DFT results

Q: What does PBEsol+DMFT at 600 K with a fixed double counting, paramagnetic give for Fe3GaSn2 (space group P6/mmm)?
A: The energy gap from paramagnetic DMFT is 0.0 eV, the DFT+DMFT mass enhancement factor is 4.30, the γ per formula unit (DMFT) is 179.4 mJ/(mol K²), the largest DMFT instantaneous on-site magnetic moment (z component) is 2.23 μB and the DMFT long-time local moment along one axis in the paramagnetic state, maximum over sites is 1.64 μB.

Task: estimate the r2SCAN+DMFT at 600 K with J = 0.73 eV and a fixed double counting, paramagnetic result for Mn3AlC (space group Pm-3m) (j: 0.73, double counting: fixed, bands: r2scan, kelvin: 600).
Answer: energy gap from paramagnetic DMFT 0.0 eV, DMFT long-time local moment along one axis in the paramagnetic state, maximum over sites 1.54 μB and largest DMFT instantaneous on-site magnetic moment (z component) 2.41 μB

Q: What does r2SCAN+DMFT at 600 K with a fixed double counting, paramagnetic give for Fe6CoGe (space group R-3m)?
A: The energy gap from paramagnetic DMFT is 0.0 eV, the largest DMFT instantaneous on-site magnetic moment (z component) is 2.51 μB and the DMFT long-time local moment along one axis in the paramagnetic state, maximum over sites is 2.14 μB.

Q: What does PBEsol+DMFT at 600 K with a fixed double counting, paramagnetic give for Dy4MgCo (space group F-43m) (remark: 4f levels left out; 4f moments left out)?
A: The energy gap from paramagnetic DMFT is 0.0 eV, the DFT+DMFT mass enhancement factor is 1.03, the γ per formula unit (DMFT) is 16.5 mJ/(mol K²), the largest DMFT instantaneous on-site magnetic moment (z component) is 1.41 μB and the DMFT long-time local moment along one axis in the paramagnetic state, maximum over sites is 0.08 μB.

Q: What does r2SCAN+DMFT at 600 K with a fixed double counting, paramagnetic give for Sc4CoRu7Sb4 (space group P-43m) (double counting: fixed, bands: r2scan, kelvin: 600)?
A: The energy gap from paramagnetic DMFT is 0.0 eV, the DMFT long-time local moment along one axis in the paramagnetic state, maximum over sites is 0.69 μB and the largest DMFT instantaneous on-site magnetic moment (z component) is 1.44 μB.

Task: estimate the r2SCAN+DMFT at 600 K with a fixed double counting, paramagnetic result for Mo2MnB4 (space group Immm) (double counting: fixed, bands: r2scan, kelvin: 600).
Answer: energy gap from paramagnetic DMFT 0.0 eV, local magnetic moment at long times in dynamical mean-field theory 1.52 μB and equal-time local moment from DMFT 2.39 μB

Task: estimate the r2SCAN+DMFT at 600 K with a fixed double counting, paramagnetic result for Co4AlGe3 (space group R3).
Answer: energy gap from paramagnetic DMFT 0.0 eV, largest DMFT instantaneous on-site magnetic moment (z component) 1.36 μB and DMFT long-time local moment along one axis in the paramagnetic state, maximum over sites 0.26 μB

Q: What does r2SCAN+DMFT at 600 K with a fixed double counting, paramagnetic give for Ca3Pd7As4 (space group C2/m)?
A: The energy gap from paramagnetic DMFT is 0.0 eV, the DFT+DMFT mass enhancement factor is 1.03, the equal-time local moment from DMFT is 0.705 μB and the local magnetic moment at long times in dynamical mean-field theory is 0.03 μB.

Q: What does r2SCAN+DMFT at 600 K with a fixed double counting, paramagnetic give for Sc2FeCoRu2Sb2 (space group P-4m2) (double counting: fixed, bands: r2scan, kelvin: 600)?
A: The energy gap from paramagnetic DMFT is 0.0 eV, the DMFT long-time local moment along one axis in the paramagnetic state, maximum over sites is 0.68 μB and the largest DMFT instantaneous on-site magnetic moment (z component) is 1.72 μB.

Task: estimate the PBEsol+DMFT at 600 K with a fixed double counting, paramagnetic result for Fe2NiB (space group Pnma).
Answer: energy gap from paramagnetic DMFT 0.0 eV, DFT+DMFT mass enhancement factor 2.60, γ per formula unit (DMFT) 50.5 mJ/(mol K²), largest DMFT instantaneous on-site magnetic moment (z component) 2.11 μB and local magnetic moment at long times in dynamical mean-field theory 1.24 μB

Task: estimate the PBEsol+DMFT at 600 K with a fixed double counting, paramagnetic result for MgCo8Ru3 (space group P-3m1) (double counting: fixed, bands: pbesol, kelvin: 600).
Answer: energy gap from paramagnetic DMFT 0.0 eV, DFT+DMFT mass enhancement factor 2.00, γ per formula unit (DMFT) 112.7 mJ/(mol K²), DMFT long-time local moment along one axis in the paramagnetic state, maximum over sites 0.80 μB and largest DMFT instantaneous on-site magnetic moment (z component) 1.64 μB

Q: What does PBEsol+DMFT at 600 K with a fixed double counting, paramagnetic give for Ni4As3SeS4 (space group R3)?
A: The energy gap from paramagnetic DMFT is 0.0 eV, the DFT+DMFT mass enhancement factor is 1.40, the γ per formula unit (DMFT) is 24.5 mJ/(mol K²), the largest DMFT instantaneous on-site magnetic moment (z component) is 1.08 μB and the DMFT long-time local moment along one axis in the paramagnetic state, maximum over sites is 0.20 μB.

Task: estimate the PBEsol+DMFT at 600 K with a fixed double counting, paramagnetic result for Y2CrC2 (space group Pnma) (double counting: fixed, bands: pbesol, kelvin: 600).
Answer: energy gap from paramagnetic DMFT 0.0 eV, DFT+DMFT mass enhancement factor 1.32, γ per formula unit (DMFT) 10.9 mJ/(mol K²), DMFT long-time local moment along one axis in the paramagnetic state, maximum over sites 0.41 μB and largest DMFT instantaneous on-site magnetic moment (z component) 1.89 μB

Task: estimate the r2SCAN+DMFT at 600 K with a fixed double counting, paramagnetic result for ThCo2Si2 (space group I4/mmm) (double counting: fixed, bands: r2scan, kelvin: 600).
Answer: energy gap from paramagnetic DMFT 0.0 eV, DMFT long-time local moment along one axis in the paramagnetic state, maximum over sites 0.35 μB and largest DMFT instantaneous on-site magnetic moment (z component) 1.37 μB

Q: What does PBEsol+DMFT at 600 K with J = 0.1 eV and a fixed double counting, paramagnetic give for Ni2Pd3 (space group C2/c) (j: 0.1, double counting: fixed, bands: pbesol, kelvin: 600)?
A: The energy gap from paramagnetic DMFT is 0.0 eV, the DMFT long-time local moment along one axis in the paramagnetic state, maximum over sites is 0.71 μB and the largest DMFT instantaneous on-site magnetic moment (z component) is 1.03 μB.

Task: estimate the PBEsol+DMFT at 600 K, paramagnetic result for Ba7Ru3Nb4O21 (space group R3) (double counting: following, bands: pbesol, kelvin: 600).
Answer: energy gap from paramagnetic DMFT 0.0 eV, DFT+DMFT mass enhancement factor 1.93, γ per formula unit (DMFT) 116.6 mJ/(mol K²), DMFT long-time local moment along one axis in the paramagnetic state, maximum over sites 0.50 μB and largest DMFT instantaneous on-site magnetic moment (z component) 1.38 μB